DFT results

r2SCAN+rVV10 with HSE06 band edges run on Ba1 Sb2 Se4 (P21/c, #14), substitutional Eu on the Sb site, lattice site 4e (0.4, 0.03, 0.59), growth environment where the defect forms most readily finished: formation energy E_f of the defect with charge +1 for a Fermi level at the top of the valence band = 0.16 eV, formation energy E_f of the defect with charge 0 for a Fermi level at the top of the valence band = 0.04 eV
LDA run on Ge1 Li1 P1 (R3m, rhombohedral) (remark: doubtful) finished: hole effective mass (harmonic mean over directions) = 0.266 m0
r2SCAN run on ScB12 (Fm-3m) (remark: has imaginary modes) finished: ω_max = 1107 cm⁻¹
r2SCAN+U run on Tl3SnV2F9 (P-3m1) finished: atomic volume = 16.4 Å^3/atom
r2SCAN run on Pd5HgAs (P4/mmm) finished: number of electrons in occupied 4d states per Pd atom = 9.3, occupied Pd 4d band centre relative to E_F = -2.55 eV, number of electrons in occupied 5d states per Hg atom = 9.9, occupied Hg 5d band centre relative to E_F = -7.21 eV, number of electrons in occupied 4s states per As atom = 1.6, occupied As 4s band centre relative to E_F = -12.19 eV
r2SCAN run on TlAgF4 (Cmmm) finished: E_f = -1.70 eV/atom
r2SCAN run on Co4 Zn1 (I4/m, tetragonal), at 4 GPa finished: magnetic moment per atom = 1.38 μB/atom
r2SCAN+U run on BaCaNiF6 (P-31c) finished: magnetic moment per atom = 0.22 μB/atom
r2SCAN run on Cr1 S6 Ti2 Tl2 (P-1, triclinic) finished: energy separation to the next valence band of the same spin = 0.60 eV
SevenNet-l3i5 (machine-learned potential) run on Cd2 O1 S1 (P3m1, trigonal) finished: minimum optical phonon frequency ω_min at the Γ point (imaginary modes negative) = 42.93 cm⁻¹
r2SCAN run on B1 Ga1 La2 Pt6 (I4mm, tetragonal) finished: imaginary part of the interband dielectric function at 0.5 eV = 16, imaginary part of the interband dielectric function at 0.75 eV = 31, imaginary part of the interband dielectric function at 1 eV = 40, imaginary part of the interband dielectric function at 1.25 eV = 38, imaginary part of the interband dielectric function at 1.5 eV = 39, imaginary part of the interband dielectric function at 2 eV = 21
PBEsol run on Fe1 Si1 (Pm-3m, cubic), at 3 GPa finished: atomic volume = 10.1 Å^3/atom
r2SCAN run on NaS2 (I-42d) finished: lattice vibrational free energy at 50 K = 35 meV atom⁻¹, lattice vibrational free energy at 100 K = 30 meV atom⁻¹, lattice vibrational free energy at 200 K = 10 meV atom⁻¹, lattice vibrational free energy at 298 K = -20 meV atom⁻¹, lattice vibrational free energy at 600 K = -154 meV atom⁻¹, lattice vibrational free energy at 1000 K = -391 meV atom⁻¹
r2SCAN+U run on Mn6O5F7 (C2) finished: C46 = 25.1 GPa
r2SCAN + spin-orbit coupling run on Ba3Sr2Si2N6 (C2/c), holes finished: 300 K Seebeck coefficient when doped to 1e+18 carriers per cubic centimeter = 602 uV/K, 300 K Seebeck coefficient when doped to 1e+19 carriers per cubic centimeter = 405 uV/K, 300 K Seebeck coefficient when doped to 1e+20 carriers per cubic centimeter = 213 uV/K, 300 K Seebeck coefficient when doped to 1e+21 carriers per cubic centimeter = 81 uV/K
r2SCAN run on Cr1 Ge1 Li1 O4 (Imma, orthorhombic) finished: atomic volume = 9.9 Å^3/atom
r2SCAN run on RhSn–6H-SiC(0001) interface finished: interfacial energy γ = 1.37 J/m^2
r2SCAN run on Hf3TiSi4 (Pm) finished: Hf 5d partial density of states at the Fermi level per eV per Hf atom = 0.29, Ti 3d partial density of states at the Fermi level per eV per Ti atom = 0.48, Si 3p partial density of states at the Fermi level per eV per Si atom = 0.051
r2SCAN run on Cu2 Y3 (Cmmm, orthorhombic) finished: electric field gradient V_zz at Cu = -6.60 ×10²¹ V/m², quadrupole asymmetry parameter for copper = 0.22, unsigned quadrupole coupling constant (QCC) of Cu = 35.1 MHz, highest NQR transition frequency for Cu = 17.7 MHz
r2SCAN with HSE06 band edges run on Ruddlesden–Popper BaLa2In2O7, N_O, site 8h at 0 0.5 0.11, in the growth that favours it most (remark: further charges may be stable) finished: formation energy E_f of the defect with charge +3 for a Fermi level at the top of the valence band = -0.36 eV, formation energy E_f of the defect with charge +2 for a Fermi level at the top of the valence band = 0.72 eV, formation energy E_f of the defect with charge +1 for a Fermi level at the top of the valence band = 1.83 eV, formation energy E_f of the defect with charge 0 for a Fermi level at the top of the valence band = 2.95 eV, formation energy E_f of the defect with charge -1 for a Fermi level at the top of the valence band = 4.56 eV
HSE06 + spin-orbit coupling run on In1 O6 Sr2 Ta1 (C2/m, monoclinic), conduction electrons finished: peak thermoelectric power factor per relaxation time at 300 K = 6.4 ×10¹⁰ W/(m K² s), peak thermoelectric power factor per relaxation time at 600 K = 13 ×10¹⁰ W/(m K² s), peak thermoelectric power factor per relaxation time at 900 K = 19 ×10¹⁰ W/(m K² s)
r2SCAN run on Au1 Ca1 Pd1 Y1 (F-43m, cubic) finished: E_f = -0.82 eV/atom
PBEsol run on Pd2Sb (Cmc21) finished: E_f = -0.46 eV/atom
r2SCAN run on Ag1 Pd1 Zn1 Zr1 (F-43m, cubic) finished: E_f = -0.35 eV/atom